Calculated properties

With r2SCAN, we obtain for monoclinic Ag<sub>4</sub>AsSe<sub>3</sub> (Cc) a unit cell volume of 754.6 Å³, a number of atoms in the cell of 32 and a volume per atom of 23.58 Å³.
Calculations on monoclinic ordered Hf<sub>0.25</sub>Zr<sub>0.75</sub>Se<sub>2</sub> (C2/m) with PET-OMat-S (machine-learned potential) yield a unit cell volume (24 atoms) of 633.3 Å³ and a volume per atom of 26.39 Å³.
With SG4, we obtain for tetragonal SnInCo<sub>2</sub>La<sub>10</sub> (I4/mmm) a unit cell volume (Z = 2) of 784.5 Å³.
Calculations on monoclinic NbSe<sub>2</sub>I<sub>2</sub> (C2/m) with PET-OMAD-S+D3(BJ) (machine-learned potential) (remark: doubtful: it relaxed to a cell whose proportions differ from the given one's by over 8%) yield a cell volume (Z = 4) of 526.4 Å³.
Calculations on portlandite (CaH<sub>2</sub>O<sub>2</sub>) with CHGNet 0.3.0+D3(BJ) (machine-learned potential) yield a cell volume V of 52.80 Å³ and a number of formula units Z of 1.
Calculations on NaLi2AsBr6 (R-3) with r2SCAN yield a unit-cell volume (hexagonal axes, 30 atoms) of 811.3 Å³ and a volume per atom of 27.04 Å³.
Calculations on rhombohedral Zn<sub>4</sub>Li<sub>6</sub>O<sub>7</sub> (R3) with r2SCAN yield a cell volume (hexagonal axes) of 509.0 Å³ and a number of atoms in the cell of 51.
With r2SCAN, we obtain for monoclinic Sc<sub>8</sub>K<sub>3</sub>S<sub>12</sub> (P2/m) a unit cell volume (Z = 1) of 506.7 Å³.
Calculations on Pd3NiGe4 (Pm) with MACE-MPA-0 (machine-learned potential) yield a volume of the unit cell of 126.4 Å³ and a number of atoms in the cell of 8.
Calculations on Pd2Ge (P4/nmm) with PBEsol yield a unit cell volume (6 atoms) of 90.89 Å³ and a volume per atom of 15.15 Å³.
With MACE-MPA-0 (machine-learned potential), we obtain for orthorhombic Al<sub>3</sub>Cu<sub>2</sub>Pt (Fmm2) a volume of the unit cell (Z = 4) of 344.9 Å³.
With r2SCAN, we obtain for La3Rh2PtSn3 (P-62m) a cell volume of 209.4 Å³, a number of formula units Z of 1 and a volume per atom of 23.27 Å³.